DFT results

At the r2SCAN+U level, Ba15SrCu8O24 (C2) shows a conventional cell volume of 1622 Å³ and a number of formula units Z of 2.

At the r2SCAN+rVV10 level, Sm2As4O9 (P-1) shows a volume of the conventional unit cell of 446.1 Å³ and a number of formula units Z of 2.

At the HSE06+D3 level, SnIr2O7 (P21/c) shows a cell volume V (Z = 4) of 450.4 Å³.

At the HSE06+D3 level, Kr (R-3m) shows a unit cell volume (hexagonal axes, 9 atoms) of 501.3 Å³ and a volume per atom of 55.70 Å³.